First-principles data

1L h-BN/Cr(110)
functional: r2SCAN+rVV10
energy per unit area to separate the interface into unrelaxed slabs: 0.853 J m-2
sheet-to-surface distance: 2.209 angstrom
contact work function: 4.947 eV
change in vacuum level upon adsorption of the 2D material: -1.588 eV

hexagonal lutetium manganite (P6$_{3}$cm, hexagonal)
functional: rev-vdW-DF2
remark: in its own antiferromagnetic order
net spin moment: 0.00 μ_B/atom

NaFePO4 (P21/c)
functional: HSE06, on the structure from r2SCAN+U, of the electrons alone, at long wavelengths
index of refraction: 1.556
refractive index anisotropy (Δn): 0.006
lab value: NaFePO4 (maricite, Pnma): refractive index = 1.695 (at 589 nm)

YScGe$_{2}$O$_{7}$ (C2, monoclinic), mobile electrons
functional: r2SCAN with spin–orbit coupling
thermopower at 600 K for a doping level of 1e+18 cm⁻³: -492 uV/K
thermopower at 600 K for a doping level of 1e+19 cm⁻³: -297 uV/K
thermopower at 600 K for a doping level of 1e+20 cm⁻³: -124 uV/K

CaLaLiSSe$_{2}$ (Cmcm, orthorhombic)
functional: r2SCAN
mean atomic volume: 24.8 A^3/atom

Ca$_{2}$Pd$_{4}$SnSb$_{3}$ (P$\bar{4}$m2, tetragonal)
functional: r2SCAN
occupation n_5s per Sb atom: 1.6
DOS-weighted average of E − E$_{F}$ over occupied Sb 5s states: -9.85 eV
occupation n_5p per Sb atom: 3.7
DOS-weighted average of E − E$_{F}$ over occupied Sb 5p states: -3.40 eV

ordered VSe$_{1.5}$S$_{0.5}$ (Pm, monoclinic)
functional: r2SCAN+rVV10
mean atomic volume: 19.6 A^3/atom

Cu$_{3}$SnSeS$_{3}$ (Cm, monoclinic)
functional: r2SCAN
stiffness coefficient c$_{46}$: 0.1 GPa

Sr$_{4}$PdO$_{6}$ (R$\bar{3}$c, rhombohedral), hole transport
functional: r2SCAN with spin–orbit coupling
thermopower at room temperature for a doping level of 1e+18 cm⁻³: 590 uV/K
thermopower at room temperature for a doping level of 1e+19 cm⁻³: 394 uV/K
thermopower at room temperature for a doping level of 1e+20 cm⁻³: 214 uV/K
thermopower at room temperature for a doping level of 1e+21 cm⁻³: 101 uV/K

CsMnPO$_{3}$F$_{3}$ (P2$_{1}$, monoclinic)
functional: r2SCAN+U
electron effective mass along [001]: 10 m₀

ThB$_{2}$O$_{5}$ (C2/c, monoclinic)
functional: r2SCAN
max. principal κ$_{L}$ (300 K, BTE, r2SCAN): 2.90 W m-1 K-1

lanthanum lutetium oxide (P$\bar{6}$m2, hexagonal)
functional: PBEsol
remark: without LO-TO splitting
highest-frequency Γ mode without LO–TO splitting: 624 cm^-1

BiCoSe (P2$_{1}$3, cubic), Br$_\text{Se}$, under the most favorable growth conditions for the defect
functional: r2SCAN with HSE06 band edges
ΔH$_{f}$ (E$_{F}$ = E$_{VBM}$ + E$_{g}$/2): 1.05 eV

LaZn$_{4}$Ga$_{2}$ (Cmmm, orthorhombic)
functional: r2SCAN
mean atomic volume: 18.0 A^3/atom

Sr$_{2}$EuRuO$_{6}$ (P2$_{1}$/c, monoclinic)
functional: r2SCAN
separation of the two highest valence bands in the VBM spin channel: 0.06 eV

CoThI (P$\bar{3}$m1, trigonal)
functional: HSE06
max. abs. magnetic moment per Co atom (within atomic spheres): 1.43 μ_B

ZnZrO3 (R-3c)
functional: r2SCAN
band-gap shift per unit pressure: 17.1 meV/GPa
theoretical V(dE_g/dV): -3.20 eV
bulk modulus of elasticity: 187 GPa

Rb$_{2}$TlNpF$_{8}$ (I$\bar{4}$m2, tetragonal)
functional: r2SCAN
minimum neptunium–fluorine bond distance d$_{min}$: 2.19 angstrom
minimum thallium–fluorine bond distance d$_{min}$: 2.81 angstrom
minimum rubidium–fluorine bond distance d$_{min}$: 2.82 angstrom

Ag$_{2}$BeSnSe$_{4}$ (I$\bar{4}$2m, tetragonal)
functional: r2SCAN with spin–orbit coupling
remark: The undoped crystal's own electrons and holes change the coefficient by 10 μV/K or more up to 10¹⁸ per cm³ at 300 K, up to 10¹⁹ at 600 K and up to 10²⁰ at 900 K, and the second set's often at heavier doping and lower temperature too. Those values, of which some even have their sign reversed, hang on the gap, and on giving electrons and holes the same relaxation time. r2SCAN usually makes a gap too narrow. HSE06 gives these bands a gap of 0.64 eV
undoped thermopower at room temperature with ∇T along a: -213 uV/K
undoped thermopower at 600 K with ∇T along a: -123 uV/K
undoped thermopower at 900 K with ∇T along a: -117 uV/K
Seebeck coefficient along c at zero doping and T = 300 K: -70 uV/K
Seebeck coefficient along c at zero doping and T = 600 K: -20 uV/K
Seebeck coefficient along c at zero doping and T = 900 K: 0 uV/K

CaCo$_{4}$Zn$_{8}$ (I4/mmm, tetragonal)
functional: r2SCAN
occupation n_3d per Co atom: 8.0
DOS-weighted average of E − E$_{F}$ over occupied Co 3d states: -2.18 eV
occupation n_3d per Zn atom: 10
DOS-weighted average of E − E$_{F}$ over occupied Zn 3d states: -7.51 eV

Rb$_{2}$In$_{2}$B$_{2}$P$_{4}$O$_{16}$(OH)$_{2}$ (P$\bar{1}$, triclinic)
functional: r2SCAN
α$_{e}$: 2.73
polaron binding energy E$_{pol}$ (electron): 177 meV
conduction-band polaron mass: 1.1 m₀
average longitudinal optical (LO) phonon energy: 62 meV

mitrofanovite Pt$_{3}$Te$_{4}$
functional: r2SCAN+rVV10
u$_{rms}$ of Pt along c at 298 K: 0.084 angstrom
root-mean-square displacement of platinum perpendicular to the c axis at 298 K: 0.070 angstrom
u$_{rms}$ of Te along c at 298 K: 0.087 angstrom
root-mean-square displacement of tellurium perpendicular to the c axis at 298 K: 0.078 angstrom

Pb4Ru4O13 (F-43m), (210) surface
functional: r2SCAN+rVV10
specific surface energy: 1.35 J m-2

Dy2PdGe6 (Cmce)
functional: r2SCAN
closest Ge–Ge contact distance: 2.45 angstrom
minimum palladium–germanium bond distance d$_{min}$: 2.45 angstrom
minimum dysprosium–germanium bond distance d$_{min}$: 2.96 angstrom

YCo$_{3}$P$_{2}$ (011) surface (Pmmn, orthorhombic), CoP-terminated, with Co beneath
functional: r2SCAN
sphere-integrated magnetisation of the outermost cobalt atoms: 1.44 μ_B

LaY$_{2}$ScSb$_{4}$ (P2/m, monoclinic)
functional: r2SCAN+rVV10
average atomic basin volume of lanthanum from Bader analysis: 22.9 Å³
average atomic basin volume of yttrium from Bader analysis: 17.0 Å³
average atomic basin volume of scandium from Bader analysis: 13.2 Å³
average atomic basin volume of antimony from Bader analysis: 42.1 Å³

Sn$_{2}$MoS$_{2}$ (Amm2, orthorhombic)
functional: r2SCAN
root-mean-square Fermi speed ⟨v_F²⟩^(1/2): 10.53 10⁵ m/s
a-axis plasma frequency: 1.31 eV
Drude plasma frequency for E ∥ b: 8.01 eV
c-axis plasma frequency: 7.92 eV
average in-plane plasma frequency (r2SCAN): 7.96 eV

Y$_{2}$Au$_{3}$Sn$_{2}$ (R$\bar{3}$m, rhombohedral)
functional: r2SCAN
theoretical electronic band gap E$_{g}$ with SOC included: 0.00 eV

CsCdBr$_{2}$F (P4/mmm, tetragonal)
functional: r2SCAN+rVV10
formation energy relative to the convex hull: 58 meV atom⁻¹
cohesive energy E$_{c}$: 3.06 eV per atom
mass density: 5.08 g/cm^3

BaGaP2O8 (C2/m), silicon incorporated on the phosphorus sublattice, 1 in 6
functional: N12
average DOS within approximately ±0.4 eV of the Fermi level: 0.786 states/eV per atom

spinel Ni$_{3}$O$_{4}$ (111) surface, Ni-terminated, with 4 O beneath
functional: r2SCAN
work function Φ: 5.82 eV

Tl$_{2}$Pt(IO$_{3}$)$_{6}$ (R$\bar{3}$, rhombohedral)
functional: r2SCAN
formation energy relative to the convex hull: 0.0 meV atom⁻¹
cohesive energy E$_{c}$: 2.96 eV per atom
mass density: 6.35 g/cm^3
formation enthalpy with spin-orbit coupling: -0.399 eV per atom